According to PBEsol+DMFT, Zr2NbVC2N2 in P2/m (2 + 2 superlattice) has an electronic specific-heat coefficient γ of 6.184 mJ/(mol K²).

According to PBEsol+DMFT, RuI3 in #193 ([0001], [1-100] shear strain component = +3%) has an electronic specific-heat coefficient γ of 14.716 mJ/(mol K²).

At the PBEsol+DMFT level, NbPt2S3Se3 in #8 shows an electronic specific-heat coefficient γ of 3.888 mJ/(mol K²).

At the PBEsol+DMFT level, LuNi2Ge2 in #69 shows an electronic specific-heat coefficient γ of 8.205 mJ/(mol K²).

According to PBEsol+DMFT, B2 TiRu in Pm-3m has an electronic specific-heat coefficient γ of 1.314 mJ/(mol K²).

According to PBEsol+DMFT, VSn2S3Se3 in #146 (+2.4% (0001) biaxial strain) has an electronic specific-heat coefficient γ of 9.432 mJ/(mol K²).

According to PBEsol+DMFT, Ta3Co2In3 in #189 has an electronic specific-heat coefficient γ of 32.984 mJ/(mol K²).

According to PBEsol+DMFT, TaCrAlC in #187 has an electronic specific-heat coefficient γ of 9.124 mJ/(mol K²).

According to PBEsol+DMFT, Y5Ti3Sb8 in #166 has an electronic specific-heat coefficient γ of 38.24 mJ/(mol K²).

At the PBEsol+DMFT level, LuZrPd2Sb2 in #164 shows an electronic specific-heat coefficient γ of 7.518 mJ/(mol K²).

At the PBEsol+DMFT level, TaNbAsP in #25 (-3% (001) biaxial strain) shows an electronic specific-heat coefficient γ of 1.220 mJ/(mol K²).

At the PBEsol+DMFT level, B19 TiAu in Pmma shows an electronic specific-heat coefficient γ of 14.822 mJ/(mol K²).

According to PBEsol+DMFT, Co10TiAl in #44 has an electronic specific-heat coefficient γ of 123.8 mJ/(mol K²).

According to PBEsol+DMFT, PdNi2Al in #123 (-0.5% uniaxial strain parallel to [001]) has an electronic specific-heat coefficient γ of 22.068 mJ/(mol K²).

At the PBEsol+DMFT level, CoAg2Al2 in #107 shows an electronic specific-heat coefficient γ of 7.870 mJ/(mol K²).

At the PBEsol+DMFT level, TiVSTe3 in P3m1 shows an electronic specific-heat coefficient γ of 48.420 mJ/(mol K²).

According to PBEsol+DMFT, 1T-VS2 in #164 (+2.4% uniaxial strain parallel to [11-20]) has an electronic specific-heat coefficient γ of 11.583 mJ/(mol K²).

According to PBEsol+DMFT, Co5Si in #10 has an electronic specific-heat coefficient γ of 55.164 mJ/(mol K²).

At the PBEsol+DMFT level, Rh in Fm-3m (+2% uniaxial strain along [110], other dimensions held) shows an electronic specific-heat coefficient γ of 3.866 mJ/(mol K²). Experiment gives unstrained Rh (fcc, Fm-3m) a Sommerfeld coefficient of 4.9 mJ/(mol K²).

According to PBEsol+DMFT, the (110) surface of NiB in I41/amd (6.2 Å film) has an electronic specific-heat coefficient γ of 2.290 mJ/(mol K²).

According to PBEsol+DMFT, Nb6CuAsP in #174 has an electronic specific-heat coefficient γ of 21.852 mJ/(mol K²).

According to PBEsol+DMFT, Ru2C in #58 has an electronic specific-heat coefficient γ of 8.853 mJ/(mol K²).

According to PBEsol+DMFT, FeGaAl in #107 has an electronic specific-heat coefficient γ of 1.248 mJ/(mol K²).

According to PBEsol+DMFT, Ti2Al2N in R-3m has an electronic specific-heat coefficient γ of 6.985 mJ/(mol K²).